First-principles data

formula & space group & system & method & result \\
\hline
SnBeBaO$_4$ & No. 8 & - & GGA-PBEsol & min. optical phonon freq. at Γ (imag. as negative) -66.13 cm-1; mean clamped-ion dielectric constant 3.528; isotropically averaged refractive index n(λ → ∞) 1.878 \\
GaAuV$_6$ & No. 200 & - & r²SCAN & density of states at the Fermi level with spin-orbit coupling 1.13 per eV per atom \\
rock-salt MgSe & Fm-3m & +1.2% uniaxial strain along [001] & PET-OMAD-S (machine-learned potential) & atomic volume 20.3 Å³ per atom \\
Sc3GaO6 & R-3 & interstitial H & DD-RSH-CAM & (−1/+1) CTL above the VBM 5.15 eV; (−1/+1) CTL below the CBM 2.67 eV \\
Mg2Al2Se5 & P-3m1 & - & LDA & atomic volume 22.7 Å³ per atom \\
VLa$_2$N$_3$ & No. 15 & - & HSE & theoretical energy band gap 0.00 eV \\
KBPO$_4$F & No. 9 & - & r²SCAN & G 29.2 GPa; modulus of elasticity 70.8 GPa; transverse contraction ratio 0.21; D$_{calc}$ 2.64 g/cm3; bulk modulus (K) 37.5 GPa; A^U 0.89 \\
Pd10CdNi & C2/m & - & PBEsol+DMFT & largest paramagnetic-state d-shell local moment at long times 0.862 Bohr magnetons; largest instantaneous d-electron local moment 1.049 Bohr magnetons \\
Mo$_3$Ti & No. 71 & - & GGA-PBEsol & DOS near E$_F$ (about ±0.4 eV) 0.685 states/eV per atom \\
AlTe & P63/mmc & at 300 K & r²SCAN+rVV10 & percentage ratio of third-order to harmonic forces under classical thermal sampling 17; percent of heat-carrying phonon scattering due to four-phonon processes 15; tunnelling contribution as a percentage of thermal conductivity 0.00 \\
C$_{17}$H$_{10}$FN$_3$O$_2$ & No. 2 & - & HSE & theoretical energy band gap 3.10 eV \\
W$_2$VSi$_6$ & No. 71 & - & r²SCAN & lattice parameter along the a axis 3.189 Å; unit-cell edge length b 7.786 Å; lattice constant c 9.534 Å; D$_{calc}$ 8.238 g/cm3; mean nearest-neighbor separation 2.563 Å; shortest V nearest-neighbour distance 2.564 Å \\